Simulation summary

According to DFT-r2SCAN, a trigonal KNaTeO3·3H2O(10-10) slab (space group P31c, trigonal) (top layer 2 O, then H) has a position of filled surface states above the valence band edge of 0.13 eV and a mean in-plane tensile surface stress of 0.4 N/m.
At the DFT-r2SCAN level, rhombohedral B2 Ba2 Pt7 Sr1 (space group R-3m, rhombohedral) shows a Ba 5p PDOS per atom integrated over occupied states of 5.9, a centroid of the occupied Ba 5p PDOS (EF = 0) of -13.58 eV, a Pt 5d PDOS per atom integrated over occupied states of 9.1, a centroid of the occupied Pt 5d PDOS (EF = 0) of -3.51 eV, a B 2p PDOS per atom integrated over occupied states of 2.6 and a centroid of the occupied B 2p PDOS (EF = 0) of -5.25 eV.
At the r2SCAN with HSE06 band edges level, Co on Cu's site in Cu2Al2TeSe3 (space group C2) (in the growth that favours it most) (remark: further charges may be stable) shows a formation energy with the Fermi level at midgap of 0.61 eV.
According to HSE06 + SOC, negative charge carriers (e⁻) in tetragonal ordered ZnGe0.5Si0.5P2 (space group I-4, tetragonal) has a thermoelectric power at room temperature and a carrier density of 1e+18 cm⁻³ of -457 μV/K, a thermoelectric power at room temperature and a carrier density of 1e+19 cm⁻³ of -265 μV/K, a thermoelectric power at room temperature and a carrier density of 1e+20 cm⁻³ of -106 μV/K and a thermoelectric power at room temperature and a carrier density of 1e+21 cm⁻³ of -46 μV/K.
According to DFT-r2SCAN, TaRuBe (space group P-62m) has a position of the reflectivity dip of 420 nm and a dip reflectivity R_dip of 53 %.
According to DFT-r2SCAN, orthorhombic Ge1 Ni1 S1 (space group Pca21, orthorhombic) has a density of states effective mass for electrons of 1.4 mₑ, an effective density of states for electrons at room temperature of 4.1e+19 cm^-3, an E_CB2 − E_CB1 of 0.00 eV, an effective mass of holes of 0.54 mₑ, a valence-band density-of-states effective mass of 2.0 mₑ and an effective density of states in the valence band at room temperature of 6.9e+19 cm^-3.
At the MACE-MPA-0+D3(BJ) (machine-learned potential) level, trigonal ordered HfS0.5Te1.5 (space group P-3m1, trigonal) shows a second-order elastic constant C44 of 13.15 GPa, a maximum zone-centre vibrational frequency of the computational cell of 247.0 cm^-1 and a ν_VRH of 0.202.
According to PET-OMat-S (machine-learned potential), Sc5Bi4S (space group I4/mmm) has a volume per atom of 25.7 Å^3/atom.
According to r2SCAN+rVV10, RhPdBi6 (space group C2/m) has a Rh–Bi nearest-neighbor distance of 2.71 Å and a Pd–Bi nearest-neighbor distance of 2.75 Å.
According to r2SCAN + SOC, mobile holes (h⁺) in cubic Ge1 Sc2 Se4 (space group Fd-3m, cubic) (remark: The undoped crystal's own electrons and holes change the coefficient by 10 μV/K or more up to 10¹⁸ per cm³ at 600 K and up to 10¹⁹ at 900 K, and the second set's often at heavier doping and lower temperature too. Those values hang on the gap, and on giving electrons and holes the same relaxation time. r2SCAN usually makes a gap too narrow. HSE06 gives these bands a gap of 1.19 eV) has a thermoelectric power at room temperature and a carrier density of 1e+18 cm⁻³ of 609 μV/K, a thermoelectric power at room temperature and a carrier density of 1e+19 cm⁻³ of 413 μV/K, a thermoelectric power at room temperature and a carrier density of 1e+20 cm⁻³ of 228 μV/K and a thermoelectric power at room temperature and a carrier density of 1e+21 cm⁻³ of 71 μV/K.
According to r2SCAN+rVV10, La3N2I3 (space group Cmcm) has an energy above the hull (EAH) of 44 meV/atom, a cohesive energy Ec of 5.08 eV atom⁻¹, a crystal density of 5.86 g/cm³ and a formation enthalpy with spin-orbit coupling of -1.740 eV atom⁻¹.
According to DFT-r2SCAN, Zn2SnSiAs4 (space group I-4) has a Si–As nearest-neighbor distance of 2.37 Å, a Zn–As nearest-neighbor distance of 2.45 Å and a Sn–As nearest-neighbor distance of 2.61 Å.